Computed values

- indium aluminum antimonide (In2AlSb3) (space group P3m1): PBE unit cell volume (6 atoms) 205.9 Å³